First-principles data

crystal & symmetry & case & method & remark & result \\
\hline
Al$_2$As$_3$B$_2$N & Amm2 & - & DFT (PBEsol) & - & N(E) within ~0.2 eV of E$_F$ 0.186 states/eV per atom \\
C$_8$H$_2$O$_3$Cl$_2$ & C2/c & - & r2SCAN+rVV10 & - & c-axis hole effective mass 2.0 m₀; hole effective mass along [010] 18 m₀ \\
C$_{18}$H$_8$F$_{16}$I$_2$N$_4$ & P$\bar{1}$ & - & r2SCAN+rVV10 & - & hull distance 315 meV/atom; cohesive energy (E$_{coh}$) 4.72 eV/atom; crystal density 2.47 g/cm^3; spin-orbit-corrected formation energy per atom -0.683 eV/atom \\
Ca$_3$Rh$_3$Si$_2$ & Pnma & - & r2SCAN meta-GGA & - & Rh 4d electron count per atom (filled states) 8.7; mean energy of the filled rhodium 4d states measured from the Fermi level -2.41 eV; Si 3p electron count per atom (filled states) 3.1; mean energy of the filled silicon 3p states measured from the Fermi level -3.30 eV \\
ilmenite zinc metastannate & - & rhenium dopant on a zinc site, substituted fraction x = 1/8 & r2SCAN meta-GGA & doubtful: differences from other cells or methods may come from unequal k-meshes, smearings or other settings & maximum atom-resolved spin moment 1.756 μ_B \\
Au$_{10}$Mg$_3$Y$_4$ & Cmce & - & r2SCAN meta-GGA & - & Y 4d electron count per atom (filled states) 2.3; mean energy of the filled yttrium 4d states measured from the Fermi level -2.94 eV; Au 5d electron count per atom (filled states) 9.7; mean energy of the filled gold 5d states measured from the Fermi level -4.96 eV \\
AsSc$_2$Te & R3m & - & DFT (PBEsol) & - & N(E) within ~0.2 eV of E$_F$ 0.546 states/eV per atom; mean magnitude of the group velocity on the Fermi surface 3.398 10⁵ m/s; free-carrier plasma energy averaged over all directions 2.953 eV; ω$_p$ (basal plane) 3.463 eV; intraband plasma energy for polarisation parallel to the c axis 1.474 eV; ⟨ρλ⟩ (orientational average) 21.15 10⁻¹⁶ Ω m² \\
Bi$_3$Ca$_3$Pd$_2$ & Cmcm & - & r2SCAN+rVV10 & - & formation energy from the elements -0.8 eV/atom \\
CFe$_2$Si$_2$Y$_2$ & C2/m & - & r2SCAN meta-GGA & - & elastic constant C$_{46}$ 6.7 GPa \\
GeNi$_2$Zr & Cmcm & - & r2SCAN meta-GGA & - & shortest Ni–Ge bond length 2.41 Å; shortest Zr–Ge bond length 2.72 Å \\
Au$_4$GeInSb$_2$ & Fmmm & - & r2SCAN meta-GGA & - & Bader volume averaged over Au sites 24.3 Å^3; Bader volume averaged over In sites 19.1 Å^3; Bader volume averaged over Ge sites 17.9 Å^3; Bader volume averaged over Sb sites 21.8 Å^3 \\
BaSe$_2$O$_5$ (barium diselenite) & C2/c & neutral oxygen vacancy (site 1 of 3), 32-atom cell, chemical potentials of the pure elements & rVV10 & - & ΔE$_f$ 2.1 eV \\
Pd$_3$PtSr$_2$ & R$\bar{3}$m & - & HSE06 hybrid DFT & - & N(E) within ~0.2 eV of E$_F$ 0.301 states/eV per atom \\
Al$_2$B$_2$CaO$_7$ & R$\bar{3}$c & fluorine dopant on an oxygen site, Wyckoff position 6a (0, 0, 0.25) & r2SCAN with HSE06 band edges & - & (+/-) level relative to the valence band maximum 5.31 eV; (+/-) level's depth below the conduction band minimum 1.27 eV \\
Ba$_5$P$_9$ & Fdd2 & - & r2SCAN+rVV10 & - & N_5d(E$_F$) of Ba in states/(eV·Ba atom) 0.13; N_3p(E$_F$) of P in states/(eV·P atom) 0.21 \\
Hf4Mn2Ir4NiPtAl4 & I-42m & - & SevenNet-0 (machine-learned potential) & - & volume 15 Å³ per atom \\
AtFrO$_6$Pd & P312 & - & r2SCAN meta-GGA & - & Bader volume averaged over Fr sites 41.8 Å^3; Bader volume averaged over Pd sites 10.9 Å^3; Bader volume averaged over At sites 12.2 Å^3; Bader volume averaged over O sites 15.9 Å^3 \\
LuMoO$_4$ & P2/c & - & r2SCAN meta-GGA & - & site magnetic moment (max.) 0.45 μ_B; magnetization 0.00 T; energy of the lowest non-ferromagnetic order relative to the ferromagnetic state -9.7 meV per magnetic atom \\
MnRuSbTi & F$\bar{4}$3m & - & r2SCAN meta-GGA & - & B/G 1.84; longitudinal speed of sound 6.35 km s⁻¹; transverse wave speed c$_T$ 3.56 km s⁻¹; mean sound speed 3.96 km s⁻¹; T$_D$ 484 K; minimum lattice thermal conductivity 1.3 W/(m K) \\
AlB2-type LuB2 & P6/mmm & - & DFT (PBEsol) & - & formation energy from the elements -0.7 eV/atom \\
BaNiS$_3$ & P6$_3$/mmc & - & r2SCAN+rVV10 & - & formation energy from the elements -1.2 eV/atom \\
AlLaLi$_2$O$_4$ & I$\bar{4}$2m & under biaxial strain of +2.4% in the (110) plane, other dimensions fixed & r2SCAN meta-GGA & - & lowest optical phonon frequency at Γ (imaginary shown as negative) 148.9 cm^-1; average electronic part of the relative permittivity 3.517; isotropically averaged refractive index n(λ → ∞) 1.875 \\
CaCoIrSi$_2$ & C2 & - & r2SCAN meta-GGA & - & volume 16 Å³ per atom \\
Rb2In3 & I4/mmm & - & r2SCAN meta-GGA & - & F$_{vib}$ including zero-point energy at 50 K 11 meV/atom; F$_{vib}$ including zero-point energy at 100 K -1 meV/atom; F$_{vib}$ including zero-point energy at 200 K -41 meV/atom; F$_{vib}$ including zero-point energy at 298 K -92 meV/atom; F$_{vib}$ including zero-point energy at 600 K -295 meV/atom; F$_{vib}$ including zero-point energy at 1000 K -624 meV/atom \\